rhombohedral BiFeO3 | r2SCAN+U | phonon contribution to the entropy (T = 50 K): 12.0 J/(mol K) | phonon contribution to the entropy (T = 100 K): 34.5 J/(mol K) | phonon contribution to the entropy (T = 200 K): 80.5 J/(mol K) | phonon contribution to the entropy (T = 298 K): 118.0 J/(mol K) | phonon contribution to the entropy (T = 600 K): 196.5 J/(mol K) | phonon contribution to the entropy (T = 1000 K): 258.0 J/(mol K)
Ba2InO3F (space group No. 129) | r²SCAN | phonon contribution to the entropy (T = 50 K): 25.2 J/(mol K) | phonon contribution to the entropy (T = 100 K): 75.6 J/(mol K) | phonon contribution to the entropy (T = 200 K): 157.5 J/(mol K) | phonon contribution to the entropy (T = 298 K): 216.3 J/(mol K) | phonon contribution to the entropy (T = 600 K): 329.7 J/(mol K) | phonon contribution to the entropy (T = 1000 K): 417.2 J/(mol K)
Sc2Al (space group No. 194) | r²SCAN | phonon contribution to the entropy (T = 50 K): 6.0 J/(mol K) | phonon contribution to the entropy (T = 100 K): 25.8 J/(mol K) | phonon contribution to the entropy (T = 200 K): 63.0 J/(mol K) | phonon contribution to the entropy (T = 298 K): 89.7 J/(mol K) | phonon contribution to the entropy (T = 600 K): 139.8 J/(mol K) | phonon contribution to the entropy (T = 1000 K): 177.6 J/(mol K)
ZrSnSeS3 (space group No. 31) | r2SCAN+rVV10 | phonon contribution to the entropy (T = 50 K): 27.6 J/(mol K) | phonon contribution to the entropy (T = 100 K): 70.8 J/(mol K) | phonon contribution to the entropy (T = 200 K): 146.4 J/(mol K) | phonon contribution to the entropy (T = 298 K): 199.2 J/(mol K) | phonon contribution to the entropy (T = 600 K): 299.4 J/(mol K) | phonon contribution to the entropy (T = 1000 K): 375.0 J/(mol K)
Li2CoSiO4 (space group Pna21) | r2SCAN+U | phonon contribution to the entropy (T = 50 K): 4.8 J/(mol K) | phonon contribution to the entropy (T = 100 K): 22.4 J/(mol K) | phonon contribution to the entropy (T = 200 K): 70.4 J/(mol K) | phonon contribution to the entropy (T = 298 K): 117.6 J/(mol K) | phonon contribution to the entropy (T = 600 K): 228.8 J/(mol K) | phonon contribution to the entropy (T = 1000 K): 324.0 J/(mol K)
CaBi2S4 (space group No. 62) | r2SCAN+rVV10 | phonon contribution to the entropy (T = 50 K): 35.7 J/(mol K) | phonon contribution to the entropy (T = 100 K): 94.5 J/(mol K) | phonon contribution to the entropy (T = 200 K): 188.3 J/(mol K) | phonon contribution to the entropy (T = 298 K): 252.7 J/(mol K) | phonon contribution to the entropy (T = 600 K): 371.0 J/(mol K) | phonon contribution to the entropy (T = 1000 K): 459.2 J/(mol K)
V3O5F (space group No. 31) | r2SCAN+U | phonon contribution to the entropy (T = 50 K): 3.6 J/(mol K) | phonon contribution to the entropy (T = 100 K): 23.4 J/(mol K) | phonon contribution to the entropy (T = 200 K): 85.5 J/(mol K) | phonon contribution to the entropy (T = 298 K): 145.8 J/(mol K) | phonon contribution to the entropy (T = 600 K): 279.0 J/(mol K) | phonon contribution to the entropy (T = 1000 K): 388.8 J/(mol K)
fairfieldite (Ca2Mn(PO4)2·2H2O) | r2SCAN+U | phonon contribution to the entropy (T = 50 K): 13 J/(mol K) | phonon contribution to the entropy (T = 100 K): 61 J/(mol K) | phonon contribution to the entropy (T = 200 K): 177 J/(mol K) | phonon contribution to the entropy (T = 298 K): 276 J/(mol K) | phonon contribution to the entropy (T = 600 K): 507 J/(mol K) | phonon contribution to the entropy (T = 1000 K): 711 J/(mol K)
LaSn (space group No. 63) | r²SCAN | phonon contribution to the entropy (T = 50 K): 14.6 J/(mol K) | phonon contribution to the entropy (T = 100 K): 39.2 J/(mol K) | phonon contribution to the entropy (T = 200 K): 70.6 J/(mol K) | phonon contribution to the entropy (T = 298 K): 89.8 J/(mol K) | phonon contribution to the entropy (T = 600 K): 124.4 J/(mol K) | phonon contribution to the entropy (T = 1000 K): 149.8 J/(mol K)
Zn(N3)2 (space group C2) | r²SCAN | phonon contribution to the entropy (T = 50 K): 21.0 J/(mol K) | phonon contribution to the entropy (T = 100 K): 55.3 J/(mol K) | phonon contribution to the entropy (T = 200 K): 110.6 J/(mol K) | phonon contribution to the entropy (T = 298 K): 153.3 J/(mol K) | phonon contribution to the entropy (T = 600 K): 243.6 J/(mol K) | phonon contribution to the entropy (T = 1000 K): 320.6 J/(mol K)
SrFeSbO5 (space group No. 15) | r2SCAN+U | phonon contribution to the entropy (T = 50 K): 12.0 J/(mol K) | phonon contribution to the entropy (T = 100 K): 42.4 J/(mol K) | phonon contribution to the entropy (T = 200 K): 106.4 J/(mol K) | phonon contribution to the entropy (T = 298 K): 161.6 J/(mol K) | phonon contribution to the entropy (T = 600 K): 281.6 J/(mol K) | phonon contribution to the entropy (T = 1000 K): 378.4 J/(mol K)
Ca5Si2N6 (space group No. 15) | r²SCAN | phonon contribution to the entropy (T = 50 K): 13 J/(mol K) | phonon contribution to the entropy (T = 100 K): 55 J/(mol K) | phonon contribution to the entropy (T = 200 K): 152 J/(mol K) | phonon contribution to the entropy (T = 298 K): 238 J/(mol K) | phonon contribution to the entropy (T = 600 K): 426 J/(mol K) | phonon contribution to the entropy (T = 1000 K): 584 J/(mol K)